DFT results

## amorphous Ge14Te46Se40
r2SCAN+rVV10 results
remark: a learned potential made the glass
vibrational entropy at 300 K: 5.53 k_B per atom
zero-point energy per atom: 22.1 meV/atom

## a-Mg0.38Al0.31Si0.2Na0.11O1.3
r2SCAN+rVV10 results
remark: a learned potential made the glass
vibrational entropy at 300 K: 1.86 k_B per atom
zero-point energy per atom: 85.5 meV/atom

## amorphous Si50B22Na18Al10 oxide
r2SCAN+rVV10 results
remark: a learned potential made the glass
vibrational entropy at 300 K: 1.86 k_B per atom
zero-point energy per atom: 103 meV/atom

## amorphous Cu75La25
r2SCAN meta-GGA results
remark: a learned potential made the glass
vibrational entropy at 300 K: 5.03 k_B per atom
zero-point energy per atom: 22.7 meV/atom

## amorphous hafnium silicon oxynitride (Hf0.95Si0.05O0.8N0.8)
r2SCAN+rVV10 results
remark: a learned potential made the glass
vibrational entropy at 300 K: 2.45 k_B per atom
zero-point energy per atom: 69.5 meV/atom

## a-Se-Ge-Sb (30 at.% Ge and 10 at.% Sb, balance Se)
r2SCAN+rVV10 results
remark: a learned potential made the glass
vibrational entropy at 300 K: 4.96 k_B per atom
zero-point energy per atom: 26.1 meV/atom

## amorphous Ti75Bi25 oxide
r2SCAN+rVV10 results
remark: a learned potential made the glass
vibrational entropy at 300 K: 2.39 k_B per atom
zero-point energy per atom: 68.6 meV/atom

## a-Zr0.43Si0.29Y0.28O1.86
r2SCAN+rVV10 results
remark: a learned potential made the glass
vibrational entropy at 300 K: 2.18 k_B per atom
zero-point energy per atom: 76.8 meV/atom